Task: estimate the HSE06 result for In$_{6}$Se$_{7}$ (P2$_{1}$/m, no. 11).
Answer: smallest eigenvalue of the electron effective-mass tensor 0.23 m0, largest eigenvalue of the electron effective-mass tensor 0.45 m0, electron density-of-states effective mass 0.29 m0, effective density of states at the conduction band edge at room temperature 3.9e+18 per cm³, hole effective mass 0.36 m0 and smallest eigenvalue of the hole effective mass tensor 0.23 m0

Task: estimate the HSE06 with spin–orbit coupling result for PtS-type platinum(II) oxide.
Answer: smallest eigenvalue of the electron effective-mass tensor 0.86 m0, largest eigenvalue of the electron effective-mass tensor 1.2 m0, electron density-of-states effective mass 3.1 m0, effective density of states at the conduction band edge at room temperature 1.4e+20 per cm³, hole effective mass 0.39 m0 and smallest eigenvalue of the hole effective mass tensor 0.28 m0